Y9In3N2 in P-3m1, trigonal / DFT (r2SCAN) / average Bader volume of Y: 19.0 Å³ / average Bader volume of In: 44.4 Å³ / average Bader volume of N: 15.8 Å³